DFT results

Compound & Symmetry & Case & Method & Remark & Result \\
\hline
Y₂ZnSe₄ & Fd-3m & Li_Zn center & DD-RSH-CAM & - & acceptor ionization energy (-1/0) 0.05 eV; (-1/0) defect level below the bottom of the conduction band 1.38 eV \\
Mg₄Mn₄Si₃Ge & I4mm & - & r2SCAN & not the ground state; doubtful: the cells may be in different spin or electronic states, so their differences needn't come from the stated change & atomic volume 15.9 A^3/atom \\